cobalt tin germanide Co<sub>2</sub>SnGe<sub>2</sub> [P-3m1] / PBEsol / unit cell volume: 75.08 Å³ / number of formula units Z: 1
YPaPt<sub>2</sub> intermetallic [Pmc2<sub>1</sub>] / r2SCAN / unit cell volume (Z = 2): 176.2 Å³
Hf<sub>2</sub>Ni<sub>4</sub>ZnIn intermetallic [P-3m1] / r2SCAN / unit cell volume (Z = 1): 119.1 Å³
chalcopyrite AgInSe<sub>2</sub> [I-42d] / r2SCAN+rVV10 / unit cell volume: 441.6 Å³ / number of formula units Z: 4
Ge1 Hf3 O8 [P-4m2] / PBE / unit cell volume: 132.7 Å³ / number of atoms in the cell: 12
LiGa<sub>2</sub> intermetallic [Fm-3m] / PBEsol / unit cell volume (Z = 4): 201.6 Å³
Hg4 S1 Se1 Te2 [P-42m] / PET-MAD-S 1.6 (machine-learned potential) / unit cell volume: 252.7 Å³ / number of atoms in the cell: 8
ordered MgGa<sub>0.5</sub>Al<sub>1.5</sub> [R-3m] / r2SCAN / unit cell volume (hexagonal axes, 18 atoms): 328.0 Å³ / volume per atom: 18.22 Å³